First-principles data

Iron diffusing interstitially in ordered crystalline InGaZnO₄ (charge state +3, unpaired electrons: 5) was studied in RPA+ on r2SCAN's orbitals (remark: this method missed its lab check), where its Em along [0 1 0] equals 1.10 eV.
Within r²SCAN, oxygen vacancy diffusion in corundum Al₂O₃ (charge state +2) (remark: not checked against measurements) is found to have a migration barrier for the second-shortest hop (2.62 Å) of 1.88 eV.